Computed values

Crystal & Symmetry & Functional & Result \\
\hline
rhombohedral Cu₃O₂ & R3̄m, No. 166 & DFT-r2SCAN & volume of the conventional unit cell (hexagonal axes, 15 atoms) 188.2 Å³ \\
trigonal GaAsSiS & P3m1, No. 156 & HSE06+D3(BJ) & volume of the conventional unit cell 85.01 Å³; number of formula units Z 1 \\
W2Cr3N5 & P-6m2 & PET-OMat-S (machine-learned potential) & volume of the conventional unit cell 92.72 Å³; number of formula units Z 1 \\
triclinic Zn₃CdGe₂Si₂O₁₂ & P1, No. 1 & DFT-PBEsol & volume of the conventional unit cell 182.2 Å³; number of atoms in the cell 20 \\